LaLiS2 (P212121) by r2SCAN => cell volume V 390.7 Å³, number of atoms in the cell 16
Ho2C2Te (C2/c) by HSE06 => cell volume V 391.4 Å³, number of atoms in the cell 20
GdIr2 (Fd-3m) by HSE06+D3 => cell volume V 413.0 Å³, number of atoms in the cell 24
FeMo (Pm-3m) by MACE-MPA-0 (machine-learned potential) => cell volume V (2 atoms) 26.85 Å³
LaNd2OSn (P4/mmm) by PET-OMat-S (machine-learned potential) => cell volume V (Z = 1) 125.1 Å³
B2 AlPd (Pm-3m) by revPBE => cell volume V (Z = 1) 29.51 Å³
F5H3Mg4 (Imm2) by PBEsol => cell volume V (24 atoms) 255.6 Å³
CdMgSe6Zn4 (P3m1) by r2SCAN => cell volume V (12 atoms) 291.2 Å³
BiGe2SbSe5 (Cm) by PBEsol => cell volume V (18 atoms) 465.3 Å³
AgMgZr (P4/nmm) by r2SCAN => cell volume V (Z = 2) 122.3 Å³
As3Ge3K (Pnma) by r2SCANh => cell volume V 753.5 Å³, number of atoms in the cell 28, volume per atom 26.91 Å³
Ir2CuZn (P4mm) by PBEsol (remark: doubtful: it relaxed to a cell whose proportions differ from the given one's by over 8%) => cell volume V (4 atoms) 53.10 Å³
Pb2STe (Cm) by PET-OMat-S (machine-learned potential) => cell volume V 1001 Å³, number of formula units Z 8, volume per atom 31.28 Å³
NaS4ScSn (Imma) by HISS => cell volume V 646.1 Å³, number of atoms in the cell 28
GaN3 (P-43m) by HSE06 => cell volume V 1351 Å³, number of formula units Z 4
C2InSc4Sn (P-6m2) by SevenNet-l3i5 (machine-learned potential) => cell volume V 149.1 Å³, number of formula units Z 1